Calculated properties

Crystal & Space group & Theory & Result \\
\hline
CdO (cadmium(II) oxide) & P3m1 & r2SCAN meta-GGA & volume of the unit cell (12 atoms) 195.6 Å³; volume per atom 16.30 Å³ \\
MoGeSi & Pmn21 & DFT (PBE) & volume of the unit cell 181.6 Å³; number of atoms in the cell 12 \\
GeSi3O8 & C2 & rigid-ion Morse (force field) & volume of the unit cell 347.7 Å³; number of atoms in the cell 24 \\
TiSe3 (titanium triselenide) & P21/m & DFT-LDA & volume of the unit cell 160.6 Å³; number of atoms in the cell 8 \\
intermetallic Os3Pd4 & C2/m & PET-OMat-S (machine-learned potential) & volume of the unit cell 207.9 Å³; number of atoms in the cell 14; volume per atom 14.85 Å³ \\
intermetallic MgZrNiRh & F-43m & r2SCAN meta-GGA & volume of the unit cell (16 atoms) 250.7 Å³; volume per atom 15.67 Å³ \\
intermetallic Ta7NbAu4 & I4mm & PET-MAD-S 1.6 (machine-learned potential) & volume of the unit cell 424.7 Å³; number of formula units Z 2 \\
α-triniobium octabromide & - & r2SCAN+D3(BJ) & volume of the unit cell (22 atoms) 567.1 Å³ \\
Ge7C & Pmm2 & r2SCAN meta-GGA & volume of the unit cell (Z = 1) 158.1 Å³; volume per atom 19.76 Å³ \\
eta-AuSn4 & Ccce & DFT (PBEsol) & volume of the unit cell (20 atoms) 498.0 Å³ \\
LaCuO2 & Pmma & MACE-MPA-0 (machine-learned potential) & volume of the unit cell (8 atoms) 131.8 Å³; volume per atom 16.47 Å³ \\
molybdenum tungsten selenide (MoWSe4) & C2/m & MACE-MPA-0+D3(BJ) (machine-learned potential) & volume of the unit cell 494.7 Å³; number of formula units Z 4; volume per atom 20.61 Å³ \\